Computed values

Crystal	Space group	System	Method	Remark	Formation enthalpy [eV/atom]
Sn2As2Te5	P3m1, #156	P3m1 order with 21% unlike pairs	r²SCAN+rVV10	-	-0.10
HfCoGe2Si2	R3m, #160	-	SCAN+rVV10	-	-0.30
Sr2YPSe6	P-1	-	r2SCAN	-	-1.48
Y2ZrIn	P4/mmm, #123	-	r2SCAN	-	-0.26
GaAl4BAs6	P3m1, #156	-	r2SCAN	-	-0.40
RbMgRhH6	F-43m, #216	-	r2SCAN	-	-0.20
KZnPd2F8	P-1	-	r2SCAN	-	-1.96
SrRuO4F	C2/m	-	HSE06	-	-1.65
Hf2TiIrO8	C2/m, #12	-	LDA	doubtful: it includes the strain energy of another functional's geometry	-3.13
Mg2Hg2Te3Se	Cm, #8	-	r2SCAN	-	-0.69
CeAuGe	P63/mmc	-	r2SCAN	-	-0.90
Mg4RhPtGe2	P-6m2	-	r2SCAN	-	-0.58